Calculated properties

Task: estimate the r2SCAN shifted to the HSE06 gap result for CaBeO2 (P3121).
Answer: refractive index at 589 nm (across c) 1.77 and refractive index at 589 nm (along c) 1.78

Q: What does r2SCAN+rVV10 give for copper antimony diselenide (CuSbSe2) (Pm)?
A: The field gradient Vzz (Cu) is 8.13 ×10²¹ V/m², the field gradient's asymmetry (Cu) is 0.29, the quadrupole coupling size (Cu) is 43.2 MHz, the highest NQR line (Cu) is 21.9 MHz, the field gradient Vzz (Sb) is -20.8 ×10²¹ V/m² and the field gradient's asymmetry (Sb) is 0.25.

Task: estimate the r²SCAN result for Na2KH3 (Immm).
Answer: static dielectric constant 11.3

Task: estimate the r2SCAN+rVV10 result for P63/mmc ScAl3C3(0001) on P63mc ZnO(0001)A.
Answer: work of separation 4.14 J/m², shortest distance across 1.99 Å and interface dipole -1.62 eV

Q: What does r²SCAN give for Sn3CdCa3 (C2/m)?
A: The net magnetic moment is 0.00 μB/atom.

Q: What does r2SCAN with HSE06 band edges give for the H_i defect in CdLi2SiS4 (Pmn21) (growth conditions giving the lowest defect formation energy)?
A: The formation energy with Fermi level at valence band top (charge +1) is -0.35 eV and the formation energy with Fermi level at valence band top (charge -1) is 4.75 eV.

Task: estimate the r²SCAN result for In5CoY (P4/mmm).
Answer: reflectance (450 nm) 62 %, reflectance (550 nm) 66 %, reflectance (633 nm) 61 % and reflectance (650 nm) 59 %

Task: estimate the PET-OMat-S (machine-learned potential) result for Al4V5 (I4/mmm).
Answer: volume 14.3 Å³/atom

Q: What does optB88-vdW give for W3Ta2Mo (Cmm2)?
A: The density of states within about 0.2 eV of the Fermi level is 0.531 states/eV per atom.

Q: What does HSE give for GaCuMg4 (I422)?
A: The lowest optical phonon at the zone centre (negative if imaginary) is 117.1 cm⁻¹.

Q: What does AM05 give for PbCa2SrTe3Se (Pm)?
A: The theoretical band gap is 1.92 eV.

Task: estimate the r2SCAN+rVV10 result for Ag2I2Cl5 (C2/m).
Answer: formation energy -0.38 eV/atom

Task: estimate the r2SCAN with spin–orbit coupling result for GaFe2Si (Pm-3m).
Answer: spin magnetisation 0.08 T

Task: estimate the r²SCAN result for Cr interstitial migration in monoclinic zirconium(IV) oxide (3+ charge state, unpaired electrons: 3) (remark: this method missed its lab check).
Answer: migration barrier (along [1 0 1]) 2.28 eV

Q: What does r2SCAN+rVV10 give for P42/mnm RuO2(110) on Pnnm NiSb2(101)?
A: The work of separation is 1.39 J/m², the shortest distance across is 1.95 Å and the contact potential is 0.777 eV.

Q: What does r²SCAN give for ScYOSe2 (P4/nmm) (at a temperature of 600 K)?
A: The lattice thermal conductivity is 3.1 W/(m K), the isotopically pure lattice thermal conductivity is 3.1 W/(m K), the lattice thermal conductivity in 100 nm grains is 2.7 W/(m K), the lattice thermal diffusivity is 1.6 mm²/s, the isochoric heat capacity is 1.94 MJ/(m³ K) and the heat capacity weighted anharmonic linewidth percent of frequency is 3.8.

Task: estimate the r2SCAN+rVV10 result for Au2PbO5 (Pmn21).
Answer: volume 13.3 Å³/atom

Q: What does r²SCAN give for MnGaGe (I4/mmm)?
A: The unscreened plasma energy of free electrons is 5.18 eV, the least unscreened plasma energy over polarisations is 4.70 eV, the lowest plasmon is 16.45 eV, the sunlight absorbed by an opaque piece is 45 %, the daylight through a 10 nm film is 27 % and the width of hyperbolic range is 0.00 eV.

Task: estimate the r2SCAN+U result for MnCeK2O4 (P2/m).
Answer: Curie Weiss temperature 5.2 K

Task: estimate the r²SCAN result for Rh5TaSc2B2 (P4/mbm).
Answer: quadrupole coupling size (Ta) 141 MHz, highest NQR line (Ta) 30.3 MHz, field gradient Vzz (B) -0.40 ×10²¹ V/m², field gradient's asymmetry (B) 0.10, quadrupole coupling size (B) 0.395 MHz and highest NQR line (B) 0.198 MHz

Task: estimate the HSE result for C18H28CuF2N4O6 (P-1).
Answer: theoretical band gap 3.98 eV

Task: estimate the r²SCAN result for Zn3YRb2F12 (R-3m).
Answer: field gradient Vzz (Zn) -3.90 ×10²¹ V/m², field gradient's asymmetry (Zn) 0.37, quadrupole coupling size (Zn) 11.5 MHz and highest NQR line (Zn) 3.36 MHz

Task: estimate the r²SCAN result for Ag2Cr3TaS8 (R-3m).
Answer: electron mass (in the ab plane) 0.34 m_e and electron mass (along c) 0.91 m_e

Task: estimate the r2SCAN+rVV10, against HSE06's band edges result for the Mg_Sc defect in ScSbS3 (Pnma).
Answer: defect's donor level, below the conduction-band bottom 1.82 eV, dopant acceptor level above the valence-band top 0.29 eV and defect's deepest level, from the nearer band edge 0.29 eV

Task: estimate the r2SCAN+rVV10 result for amorphous Zr0.66Sr0.18Al0.16O1.74 (remark: a learned potential made the glass; this method failed its lab check; its conductivities tend to be low).
Answer: Allen-Feldman thermal conductivity at 300 K 0.902 W/(m K) and thermal diffusivity at 300 K 0.382 mm²/s

Task: estimate the dielectric-dependent PBE0 result for amorphous Ti0.8Nd0.2O1.9 on GaP (remark: a learned potential made the glass; this method failed its lab check; 4f levels left out).
Answer: theoretical insulator gap 4.770 eV

Q: What does r2SCAN+rVV10 give for CoRh3Ca2 (R-3m)?
A: The density of states within about 0.2 eV of the Fermi level is 0.817 states/eV per atom, the spin polarisation near the Fermi level is -31.13 % and the largest spin moment on one atom is 1.816 μB.

Q: What does r2SCAN+rVV10 give for C2H7AsO2 (C2/c)?
A: The electrons per atom (filled shells, C 2p) is 3.5, the band centre from the valence band top (filled shells, C 2p) is -3.85 eV, the electrons per atom (filled shells, H 1s) is 0.6, the band centre from the valence band top (filled shells, H 1s) is -5.06 eV, the electrons per atom (filled shells, As 4s) is 0.8 and the band centre from the valence band top (filled shells, As 4s) is -9.26 eV.

Q: What does r2SCAN+rVV10 give for K4HCl2F (P2/m)?
A: The volume is 24.9 Å³/atom.

Q: What does r2SCAN+rVV10 give for NpFr2S4 (I4/mmm)?
A: The electron mass (in the ab plane) is 2.9 m_e.

Task: estimate the r²SCAN result for Y6IrCu5 (Cmmm).
Answer: mean Bader basin volume (Y) 16.1 Å³, mean Bader basin volume (Ir) 31.2 Å³ and mean Bader basin volume (Cu) 23.9 Å³

Task: estimate the GGA-PBEsol result for In5P2As3 (I-4m2).
Answer: formation energy -0.19 eV/atom